When Al<sub>3</sub>AsSb<sub>2</sub> (I-4m2, no. 119) (+3% strain applied along the [001] axis) is calculated with DFT (r2SCAN), the a is 4.217 Å, the lattice parameter c is 18.56 Å, the theoretical density is 4.018 g cm⁻³, the mean NN distance is 2.594 Å, the shortest Sb nearest-neighbour distance is 2.661 Å and the largest Sb–ligand distance in the first coordination shell is 2.661 Å.
We ran rVV10 on C<sub>10</sub>H<sub>22</sub>MgN<sub>4</sub>O<sub>16</sub>P<sub>4</sub> (P-1, no. 2) (4 GPa) and found that its a is 6.939 Å, its b lattice parameter is 8.433 Å, its lattice parameter c is 8.907 Å, its theoretical density is 2.126 g cm⁻³, its mean NN distance is 1.184 Å and its shortest O nearest-neighbour distance is 0.982 Å.
When MnFe<sub>6</sub>Ge<sub>6</sub> (P6/mmm, no. 191) (-2% strain applied along the [11-20] axis) is calculated with DFT (r2SCAN), the a is 5.010 Å, the lattice parameter c is 8.128 Å, the theoretical density is 7.867 g cm⁻³, the mean NN distance is 2.508 Å, the shortest Mn nearest-neighbour distance is 2.753 Å and the largest Mn–ligand distance in the first coordination shell is 3.217 Å.
When GeSiCSn (I2<sub>1</sub>2<sub>1</sub>2<sub>1</sub>, no. 24) is calculated with hybrid DFT (HSE06), the a is 5.159 Å, the b lattice parameter is 5.348 Å and the lattice parameter c is 10.32 Å.
When rock-salt BaTe is calculated with MS2, the a is 7.034 Å. In the lab, it shows a = 6.986 Å (NaCl type).
When InAl4As4Sb (Imm2) is calculated with DFT (r2SCAN), the a is 4.145 Å, the b lattice parameter is 4.145 Å, the lattice parameter c is 29.30 Å, the theoretical density is 4.250 g cm⁻³ and the mean NN distance is 2.510 Å.
When GaAl2P2Sb (I-4m2) (at 1 GPa) is calculated with DFT (r2SCAN), the a is 4.007 Å, the lattice parameter c is 17.08 Å, the theoretical density is 3.722 g cm⁻³, the mean NN distance is 2.426 Å, the shortest Ga nearest-neighbour distance is 2.398 Å and the largest Ga–ligand distance in the first coordination shell is 2.398 Å.
We ran hybrid DFT (HSE06) on RbKH2S2O6 (P1) (-3% uniaxial strain along [001]) and found that its a is 5.043 Å, its b lattice parameter is 5.873 Å, its lattice parameter c is 6.507 Å, its theoretical density is 2.681 g cm⁻³, its mean NN distance is 1.543 Å and its shortest S nearest-neighbour distance is 1.479 Å.
When BSi<sub>2</sub>P (I-42d, no. 122) (4 GPa) is calculated with DFT (r2SCAN), the a is 4.913 Å, the lattice parameter c is 9.757 Å, the theoretical density is 2.762 g cm⁻³, the mean NN distance is 2.062 Å, the shortest P nearest-neighbour distance is 2.270 Å and the largest P–ligand distance in the first coordination shell is 2.270 Å.
We ran DFT (r2SCAN) on ordered SnSi<sub>0.5</sub>Ge<sub>2.5</sub>C (Cm, no. 8) and found that its a is 12.51 Å, its b lattice parameter is 3.776 Å, its lattice parameter c is 9.472 Å, its theoretical density is 5.529 g cm⁻³, its mean NN distance is 2.211 Å and its angle β between the conventional lattice vectors a and c is 118.8 °.
When SrPdBi<sub>2</sub>O<sub>6</sub> (R3, no. 146) is calculated with DFT (r2SCAN), the a is 5.916 Å, the lattice parameter c is 14.80 Å, the theoretical density is 7.862 g cm⁻³ and the mean NN distance is 2.122 Å.
When ordered Hf<sub>0.5</sub>Ti<sub>0.5</sub>SeTe (P3m1, no. 156) (1.5 GPa) is calculated with r2SCAN+rVV10, the a is 3.737 Å, the lattice parameter c is 12.62 Å, the theoretical density is 6.960 g cm⁻³ and the mean NN distance is 2.670 Å.